r2SCAN+rVV10 run on (10-10) AcN surface (P6_3mc) finished: specific surface energy = 0.91 J/m2
r2SCAN meta-GGA run on (100) CuZr3P8O28 surface (P1) finished: specific surface energy = 0.65 J/m2